We ran G0W0 from HSE06 on (NO2)Zr2(PO4)F6 in I41md (start: HSE06) and found that its min. E_g^dir (G0W0, HSE06 start) is 8.12 eV and its smallest vertical gap relative to the band gap E_g, both from HSE06-based G₀W₀ is 0.00 eV.